Computed values

NiSi2 in Fm-3m / RPBE / unit cell volume: 163.7 Å³ / number of formula units Z: 4
tolbachite (cupric chloride) / MACE-MPA-0 (a learned potential that was trained on PBE), at its own relaxed structure and not DFT's / unit cell volume: 168.2 Å³ / number of atoms in the cell: 6 / volume per atom: 28.03 Å³
Ca2AuP in No. 38 / r2SCAN / unit cell volume (Z = 2): 188.6 Å³
L21 Cu2HfAl / r2SCAN / unit cell volume: 233.8 Å³ / number of formula units Z: 4
Rh2ZnGa in No. 123 / HSE12s / unit cell volume (Z = 1): 53.15 Å³
B2 ZnY / PBEsol / unit cell volume (Z = 1): 43.61 Å³
Cd3SnSSe3 in Cm / MACE-MPA-0 (machine-learned potential) / unit cell volume: 383.0 Å³ / number of atoms in the cell: 16
silicon disulfide in No. 14 / LDA / unit cell volume: 258.3 Å³ / number of formula units Z: 4